crystal, space group, method, remark, energy of mixing from ZrNbCo4 and ZrNbFe4 in the F-43m structure [meV/atom]
ZrNbFeCo3, R3m, mBEEF, doubtful: it includes the strain energy of another functional's geometry, -5.022